{"compound": "orthorhombic Pt3Pd3Ni2", "space_group": "Pmmm, no. 47", "method": "HSE06", "theoretical bandgap [eV]": 0.0}
{"compound": "monoclinic CsLi2O3H3", "space_group": "P21/m, no. 11", "system": "hole transport", "method": "HSE06 + SOC", "remark": "The holes are so heavy that they may hop rather than move in bands, which the calculation assumes", "Seebeck coefficient (1e+18 cm⁻³ doping, 600 K) [uV/K]": 846, "Seebeck coefficient (1e+19 cm⁻³ doping, 600 K) [uV/K]": 647, "Seebeck coefficient (1e+20 cm⁻³ doping, 600 K) [uV/K]": 449, "Seebeck coefficient (1e+21 cm⁻³ doping, 600 K) [uV/K]": 254}